Nb4Ga2GeC (P-3m1, #164) by SevenNet-l3i5 (machine-learned potential) (remark: doubtful: it relaxed to a cell whose proportions differ from the given one's by over 8%) → cell volume 130.6 Å³, number of atoms in the cell 8
platinum (Fm-3m, #225) by rSCAN → unit-cell volume 61.36 Å³, number of atoms in the cell 4, volume per atom 15.34 Å³
PbICl (Pnma) by r2SCAN+rVV10 → volume of the unit cell 361.6 Å³, number of atoms in the cell 12
Ti2GeO6 (C222, #21) by GGA-PBEsol → unit-cell volume 336.7 Å³, number of formula units Z 2
LaLuRh5B4 (Fmm2, #42) by GGA-PBEsol → conventional cell volume 593.4 Å³, number of formula units Z 4
Nb2NiPd (P4/mmm, #123) by r²SCAN → volume of the unit cell (4 atoms) 60.28 Å³
CdSiF6 (R-3, #148) by PET-MAD-S 1.6 (machine-learned potential) → volume of the conventional unit cell (hexagonal axes, 24 atoms) 295.1 Å³
NbPtPd4 (Cmmm, #65) by PET-OMat-S (machine-learned potential) → conventional cell volume (Z = 2) 188.0 Å³
Sc2MgMn (P4/mmm, #123) by r²SCAN → unit-cell volume 85.72 Å³, number of atoms in the cell 4, volume per atom 21.43 Å³
YAlCl6 (Cc) by r2SCAN+rVV10 → cell volume (32 atoms) 1072 Å³
Bh CoPt by r²SCAN → unit cell volume (Z = 1) 26.74 Å³, volume per atom 13.37 Å³
Ca3GeN (Pm-3m) by GGA-PBE → volume of the conventional unit cell (5 atoms) 112.2 Å³
Y4Co4Ga (C2/m, #12) by SevenNet-0 (machine-learned potential) → cell volume V 346.4 Å³, number of formula units Z 2, volume per atom 19.25 Å³
NaIBr6 (R-3) by r2SCAN0+SOC → cell volume (hexagonal axes, 24 atoms) 793.9 Å³
Mg3ZrTi2Pd6 (Immm, #71) by EAM (force field) → volume of the unit cell 421.3 Å³, number of atoms in the cell 24
LiCu2Al (Fm-3m) by r²SCAN → unit-cell volume (16 atoms) 198.2 Å³
NdInOSe2 (P4/nmm) by HSE → cell volume 221.6 Å³, number of formula units Z 2
SrPb5Te6 (C2/m) by optPBE-vdW → unit cell volume 874.1 Å³, number of formula units Z 2
Hf4SeS3Te4 (Cm, #8) by r2SCAN+D3(BJ) → volume of the conventional unit cell 648.4 Å³, number of formula units Z 2
Hf3Zr3CoIn2 (P-62m) by mBEEF → cell volume 185.8 Å³, number of formula units Z 1
bct tin (I4/mmm, #139) by GGA-PBEsol → unit cell volume 52.34 Å³, number of atoms in the cell 2
SiSn (P-6m2, #187) by GFN1-xTB (tight binding) → cell volume 109.1 Å³, number of formula units Z 2
ordered LaCuAl0.5In0.5Ga2 (Pmm2, #25) by r2SCAN+rVV10+SOC → volume of the unit cell 196.3 Å³, number of atoms in the cell 10, volume per atom 19.63 Å³
CaTl2Se2O8 (R-3m, #166) by r²SCAN → cell volume V (hexagonal axes) 618.2 Å³, number of formula units Z 3, volume per atom 15.85 Å³